Simulation summary

Within r²SCAN+rVV10 shifted to the HSE06 gap, RbCrSnSe₄ (Pm) is found to have a calculated optical absorption onset relative to E_g of 0.46 eV, a photon energy hν at the 10 per micron onset of direct absorption of 2.36 eV, a coefficient of direct absorption for 589 nm light of 4.7 per μm and a theoretical maximum power conversion efficiency of a 0.5 μm thick solar cell from direct absorption of 19.7 %. Within r²SCAN+rVV10, Fm-3m SrSe(100) on I-4m2 KGa3(112) is found to have a work of separation of 0.473 J/m², a closest atomic contact across the interface of 2.68 Å and an interfacial dipole shift of -0.226 eV. Within r²SCAN, MgAg₁₂Al₆ (R3̄) is found to have an imaginary dielectric function ε_2 (interband only) at 0.5 eV of 157, an imaginary dielectric function ε_2 (interband only) at 0.75 eV of 74, an imaginary dielectric function ε_2 (interband only) at 1 eV of 41, an imaginary dielectric function ε_2 (interband only) at 1.25 eV of 30, an imaginary dielectric function ε_2 (interband only) at 1.5 eV of 25 and an imaginary dielectric function ε_2 (interband only) at 2 eV of 18. K2ZrI6 (R-3) was studied in r²SCAN+rVV10, where its magnetic moment equals 0.00 μB per atom.